Simulation summary

Formula & Symmetry & System & Theory & Remark & Result \\
\hline
tetragonal intermetallic MoNi12Zn3 & P4/mmm & - & DFT-r2SCAN & - & main component V_zz of the EFG tensor at Mo 2.54 ×10²¹ V/m²; EFG asymmetry parameter η at the Mo site 0.00; magnitude of the Mo quadrupole coupling constant 1.35 MHz; highest zero-field quadrupole resonance frequency of the Mo nuclei 0.406 MHz \\
rhombohedral AcMgGeI & R-3m & - & r2SCAN+rVV10 shifted to the HSE06 gap & - & RI at 589 nm (polarization ⊥ c) 3.98; refractive index along the c axis at 589 nm 4.09 \\
In0.5Al0.5As0.625Sb0.375/InAs heterojunction, strained to InAs (001) & - & - & HSE06 + spin-orbit coupling & - & conduction band offset of the second layer with respect to the first layer -0.782 eV; valence band offset of the first layer with respect to the second layer 0.089 eV; calculated bandgap of the first layer 0.993 eV; calculated bandgap of the second layer 0.300 eV \\
tetragonal intermetallic IrAuSn4 & P4/mmm & - & DFT-r2SCAN & - & electronic density of states N(E_F) with SO coupling 0.37 per eV per atom \\
gamma-YDS & P2_1/c & Mg dopant on an Y site & r2SCAN with HSE06 band edges & further charges may be stable & full width at half maximum of the emission band at 300 K for electron capture at charge 0 0.81 eV \\
Pt5ZnP & P4/mmm & at 2.5 GPa & OFR2 & - & calculated band gap 0.0 eV \\
CuNb2S6 & C2/m & - & r2SCAN+rVV10 & - & Cu 3d PDOS per atom integrated over occupied states 9.4; occupied Cu 3d band center relative to the Fermi level -3.94 eV; Nb 4d PDOS per atom integrated over occupied states 3.9; S 3p PDOS per atom integrated over occupied states 4.4; occupied S 3p band center relative to the Fermi level -3.39 eV \\
Sc3Au2Al & P4/mmm & - & DFT-r2SCAN & - & DOS(E_F) 0.51 per eV per atom \\
Zr2CuP & Amm2 & Pd substituting for Cu, 1 in 7 & HISS & - & density of states N(E) averaged over approximately E_F ± 0.4 eV 0.424 states/eV per atom \\
tetragonal intermetallic ScZn2Ga & P4/mmm & - & DFT-r2SCAN & - & elastic constant C11 129 GPa; elastic constant C12 83.5 GPa; elastic constant C13 57.2 GPa; elastic constant C33 135 GPa; elastic constant C44 67.1 GPa; elastic constant C66 72.6 GPa \\
hexagonal rubidium cerium selenide RbCe2Se3 & P6_3/mmc & - & r2SCAN+rVV10 & - & magnetic moment per atom 0.0 Bohr magnetons per atom \\
orthorhombic ordered In0.5Sc0.5N & Pmc2_1 & in the InGaN2 lattice & DFT-r2SCAN & - & aggregate shear-wave velocity V_S 2.435 km/s; Debye temperature from elastic constants 346.8 K \\
Zr6Ga2C & P21/c & - & DFT-r2SCAN & - & net magnetization 0.073 T; spin polarisation P(E_F) -16 % \\
orthorhombic intermetallic Mg2Ni2Al & Immm & shear strain of +6.75% between the [001] and [100] directions & DFT (LDA) & - & density of states N(E) averaged over approximately E_F ± 0.2 eV 0.432 states/eV per atom \\
rhombohedral Bi2Se3(0001) on top of cubic PbSe(111) & - & - & r2SCAN+rVV10 & - & work of interfacial separation 0.38 J/m²; smallest cross-interface atomic separation 3.34 Å \\
Gd2ScInO & P4/mmm & - & PBEsol+SOC & not the ground state & density of states N(E) averaged over approximately E_F ± 0.2 eV 0.952 states/eV per atom; largest single-site spin moment (m_max) 6.772 μB; max. abs. orbital moment on a single atom 0.074 μB \\